DFT results

Calculations on RuCo2Sc8 (C2/m) with r²SCAN+rVV10 yield a conventional cell volume (22 atoms) of 422.6 Å³.

Calculations on Sn4Pb4Se2TeS5 (Immm) with hybrid DFT (HSE06) yield a conventional cell volume (32 atoms) of 870.6 Å³ and a volume per atom of 27.21 Å³.

With DFT-LDA, we obtain for WSc6N8 (Fm-3m) a conventional cell volume of 679.2 Å³ and a number of atoms in the cell of 60.

With DFT (PBEsol), we obtain for CdCu2GeSe2Te2 (C2) a conventional cell volume of 403.9 Å³, a number of atoms in the cell of 16 and a volume per atom of 25.25 Å³.

With DFT (PBEsol), we obtain for Ga2InYN4 (P2/m) a conventional cell volume (8 atoms) of 91.25 Å³.

With r²SCAN+rVV10, we obtain for CaAgCs2Br5 (Cmc2_1) a conventional cell volume of 1287 Å³, a number of formula units Z of 4 and a volume per atom of 35.76 Å³.

With r²SCAN+U, we obtain for Ni2LiH3P4O14 (Cc) a conventional cell volume (96 atoms) of 1037 Å³.

Calculations on Sn4PbTe5 (I4/mmm) with DFT (PBE) yield a conventional cell volume of 677.2 Å³, a number of atoms in the cell of 20 and a volume per atom of 33.86 Å³.